Simulation summary

Q: What does r²SCAN give for tetragonal Au5ZnSn [#123]?
A: The average volume per atom is 18.8 Å³ per atom.

Q: What does rVV10 give for trigonal TiSn3SSe7 [#156]?
A: The formation enthalpy is -0.49 eV per atom.

Task: estimate the r²SCAN result for tetragonal Ca2Pd3GaGe4 [#115].
Answer: per-atom electron population of the occupied Ge(4s) states 1.5, occupied Ge 4s band centre relative to EF -8.72 eV, per-atom electron population of the occupied Ge(4p) states 3.0 and occupied Ge 4p band centre relative to EF -3.24 eV

Task: estimate the r2SCAN+rVV10 and r2SCAN result for Ag2MgTiSe4 [I-4] (remark: signs depend on the cell's orientation).
Answer: piezoelectric charge coefficient d14 24.6 pC/N, piezoelectric charge coefficient d15 -7.2 pC/N, piezoelectric charge coefficient d31 -1.8 pC/N and piezoelectric charge coefficient d36 13.8 pC/N

Task: estimate the MACE-MPA-0+D3(BJ) (machine-learned potential) result for monoclinic W3Se3S2Te [#8] ([100]–[010] shear strain: +6.75%).
Answer: strain energy 21.95 meV per atom and tangential stress 5.112 GPa

Q: What does r2SCAN+rVV10 with HSE06 band edges give for the In_Cd defect in hexagonal CdTe (in the growth limit that most favours this defect) (remark: further charges may be stable)?
A: The defect formation energy at the valence band maximum (q = +1) is -0.76 eV and the defect formation energy at the valence band maximum (q = -1) is 2.42 eV.

Q: What does r²SCAN give for BiSiF7 [P21]?
A: The spontaneous electric polarisation (Ps) is 20.1 μC/cm2, the upper bound on the polarization switching barrier is 12.7 meV per atom, the upper limit on the depth of the polar energy well is 12.7 meV per atom, the intrinsic coercive field Ec (upper bound) is 11.9 MV/cm and the total-energy difference E(nonpolar reference) − E(polar) is 12.7 meV per atom.

Q: What does r²SCAN give for monoclinic Pd8AgGa2 [#12]?
A: The bulk resistivity times mean free path along the axis where the product is largest is 15.9 ×10⁻¹⁶ Ω m².

Task: estimate the PET-OMAD-S+D3(BJ) (machine-learned potential) result for rhombohedral LiInO2 [#160].
Answer: lowest ω_opt(Γ) (< 0 if imaginary) -40.36 cm-1

Q: What does PET-MAD-S 1.6 (machine-learned potential) give for monoclinic ordered Zr0.25Ti0.75Si [#8]?
A: The polycrystalline shear wave velocity is 4.354 km/s and the Debye temperature (elastic) is 575.2 K.

Q: What does HSE06 give for trigonal Rb3LiZn2F9 [#164]?
A: The computed energy band gap is 0.00 eV.

Q: What does r²SCAN give for monoclinic Sr3Zn4Al2 [#12]?
A: The Vzz(Al) is 1.92 ×10²¹ V/m², the asymmetry parameter η of the Al EFG tensor is 0.97, the absolute value of the nuclear quadrupole coupling constant of aluminum is 6.80 MHz and the highest-frequency Al NQR line is 1.81 MHz.

Task: estimate the r²SCAN result for monoclinic PtSnO4 [#10].
Answer: conduction-band Fröhlich electron–phonon coupling constant 0.681, Eb (electron polaron) 44 meV, effective mass of the electron polaron 0.54 m_e and average longitudinal optical (LO) phonon energy 64 meV

Task: estimate the r2SCAN+rVV10 result for Rb5AgPoO2 [P4/mmm].
Answer: absolute value of the nuclear quadrupole coupling constant of oxygen 5.46 MHz and highest-frequency O NQR line 1.64 MHz

Task: estimate the r²SCAN result for the monoclinic SrAl2GeO6(22-1) surface [#14].
Answer: E_surf 1.14 J m⁻²

Task: estimate the HSE06 result for rhombohedral HgUBr3 [#148].
Answer: computed minimum vertical gap between the valence and conduction bands 2.56 eV

Q: What does r²SCAN give for orthorhombic MgFeCrO4 [#74]?
A: The paramagnetic Curie temperature θp is -217 K.

Task: estimate the PBEsol result for tetragonal TiMn4Mo5 [#123].
Answer: lowest ω_opt(Γ) (< 0 if imaginary) 60.42 cm-1

Task: estimate the r2SCAN+U result for triclinic Na2FeO3 [#2].
Answer: n-type DOS effective mass 8.9 m_e, conduction-band effective DOS at 300 K 6.6e+20 cm⁻³, separation between the lowest conduction band and the next one of the same spin 1.21 eV, hole effective mass 9.4 m_e, density of states effective mass of holes 16 m_e and effective density of states for holes at T = 300 K 1.7e+21 cm⁻³

Task: estimate the r2SCAN+U result for tetragonal Cr2GeO5 [#141].
Answer: maximum local magnetic moment 2.42 μB, magnetization 0.00 T and energy change from FM to the most stable non-FM ordering -47 meV per magnetic atom

Task: estimate the r2SCAN with HSE06 band edges result for the V_Ca defect in orthorhombic CaSc2S4 [#62] (in the growth limit that most favours this defect) (remark: further charges may be stable).
Answer: formation energy for EF in the middle of the band gap 0.40 eV

Task: estimate the r2SCAN + SOC result for holes in monoclinic BiS2 [#12] (remark: The undoped crystal's own electrons and holes change the coefficient by 10 μV/K or more up to 10¹⁸ per cm³ at 900 K, and the second set's often at heavier doping and lower temperature too. Those values hang on the gap, and on giving electrons and holes the same relaxation time. r2SCAN usually makes a gap too narrow. HSE06 gives these bands a gap of 1.47 eV).
Answer: maximum PF/τ at 300 K 35 ×10¹⁰ W/(m K² s), maximum PF/τ at 600 K 68 ×10¹⁰ W/(m K² s) and maximum PF/τ at 900 K 88 ×10¹⁰ W/(m K² s)

Q: What does r2SCAN+U give for CuMg4O5 [I4/m]?
A: The ρ_calc is 4.29 g cm⁻³ and the ΔE vs. competing phases is 40 meV per atom.

Task: estimate the r²SCAN result for hexagonal Ti6Si2S [#189] (remark: metallic, and in good metals electrons carry most of the heat).
Answer: B/G 1.96, longitudinal wave velocity 7.51 km/s, S-wave velocity VS 4.14 km/s, average acoustic velocity 4.61 km/s, Debye temperature θD 556 K and amorphous limit of the lattice thermal conductivity 1.4 W m-1 K-1